Computed values

Crystal, Space group, System, Theory, Remark, Surface energy per unit area [J m-2]
Hf2AlC MAX phase, P63/mmc, (10-11) surface, r2SCAN, -, 2.18
LaCu13, Fm-3c, "(111) surface, ending in half a plane of La over 3 Cu", r2SCAN, -, 1.58
ZrAg₂, No. 139, "(100)-oriented surface, 8.8 Å thick", LDA, doubtful: it includes the strain energy of another functional's geometry, 1.89
HP2-SiS₂, -, "(100)-oriented surface, outermost layer half a plane of Si, subsurface 0.5 S (out of 2 S), 1.5 S (out of 2 S), half a plane of Si and S", r2SCAN, -, 0.46
RbK₂I₂, No. 129, (113)-oriented surface, r2SCAN+rVV10, -, 0.16
BaGa₂GeS₆, No. 1, (100)-oriented surface, r2SCAN, may be polar, 0.56
Si₂C₆H₁₈S, No. 15, (001)-oriented surface, r2SCAN, -, 0.02
Y₂CuO₄, No. 64, "(100)-oriented surface, outermost layer half a plane of CuO₂, subsurface Y", r2SCAN, -, 1.41
LiNb₆Ir, No. 200, (111)-oriented surface, r2SCAN, -, 2.25
In3Ga2As4Sb, R3m, "(11-20) surface, 8.5 Å film", r2SCAN+rVV10, -, 0.59
Ba₂Ge₂Te₅, No. 33, (100)-oriented surface, r2SCAN+rVV10, -, 0.48
Zn₁₂GaAl₃Sb₈Te₁₀, No. 1, (011̄)-oriented surface, r2SCAN+rVV10, may be polar, 0.53